* orthorhombic Y5ScIn6 [Immm]: r2SCAN plasma frequency 3.45 eV, vF,rms 4.92 ×10⁵ m/s, ρλ 23.7 ×10⁻¹⁶ Ω m², min. plasma freq. 3.36 eV, max. plasma freq. 3.59 eV, ρλ along the most favorable axis 22.1 ×10⁻¹⁶ Ω m²
* SrIrGa4 [Pmma], 193Ir Mössbauer spectrum: r2SCAN chemical isomer shift of Ir relative to iridium metal 0.20 mm/s
* P63/m Nb3Te4(10-10) on Fm-3m CdF2(110): r2SCAN+rVV10 with HSE06 band edges (remark: this method failed a lab check: a barrier's change between two metals on one substrate) barrier height ΦBn 0.19 eV, barrier height ΦBp 5.04 eV
* orthorhombic Ni8Ga2B [Immm]: r2SCAN nickel 3d occupation number per atom 8.8, occupied Ni 3d band center relative to the Fermi level -1.97 eV, gallium 4s occupation number per atom 1.3, occupied Ga 4s band center relative to the Fermi level -7.71 eV, gallium 4p occupation number per atom 2.6, occupied Ga 4p band center relative to the Fermi level -4.10 eV
* orthorhombic K3ScP2 [Ibam]: r2SCAN+rVV10 P a-axis RMS displacement at 298 K 0.126 Å, rms displacement of P along the b axis at 298 K 0.129 Å, rms displacement of P along c at 298 K 0.117 Å
* CeLuK2F8 [P4/mmm]: HSE06 maximum local spin moment 0.974 Bohr magnetons
* Sc3Cu2Hg [P4/mmm]: PBEsol calculated energy gap 0.00 eV
* orthorhombic Mn3FeGe2 [Amm2]: r2SCAN net magnetization 0.00 μB per atom
* Pm-3m RuAl (110) on top of R-3m B6As (10-11): r2SCAN+rVV10 minimum interfacial distance 2.31 Å, interface dipole -1.28 eV
* monoclinic Rb3LaCe2Te6 [C2/m]: r2SCAN+rVV10 electron DOS effective mass 22 m_0, conduction-band effective DOS at 300 K 2.5e+21 cm^-3, energy offset of the next same-spin conduction band 0.00 eV, hole DOS mass mdh 29 m_0, valence-band effective DOS at 300 K 3.9e+21 cm^-3, valence-band separation Ev1 − Ev2 within the VBM spin channel 0.82 eV
* spiroffite (Mn2Te3O8), at 300 kelvin: r2SCAN+U cubic anharmonicity of the forces at classical thermal amplitudes as a percentage of the harmonic term 16, percentage share of four-phonon interactions in the scattering of heat-conducting phonons 12, off-diagonal contribution to lattice thermal conductivity in percent 21
* GdBiCu2O2Se2 [P4mm]: r2SCAN selenium 4p occupation number per atom 4.9, occupied Se 4p band center relative to the valence band maximum -3.50 eV
* trigonal Zr4SnS7Se3 [P3m1]: rev-vdW-DF2 hole effective mass (harmonic mean over directions) 0.313 m_0
* rhombohedral Ni3AgSb8 [R-3]: r2SCAN absorptive part ε2 of the interband dielectric function averaged from 800 to 2500 nm 52
* tetragonal TiNb5W2Al4 [I4mm], strained +2.4% in shear between [110] and [001]: HSE06 density of electronic states g(E) within roughly 0.4 eV on either side of the Fermi level 0.525 states/eV per atom, E(ε) − E(0) 2.040 meV atom⁻¹, shearing stress 1.744 GPa
* Sc4GePTe2 [P2/m]: r2SCAN shear modulus G 51.9 GPa, Young's modulus (Y) 128 GPa, ν 0.23, density ρ 4.94 g/cm³, inverse volume compressibility 78.2 GPa, universal elastic anisotropy (AU) 0.37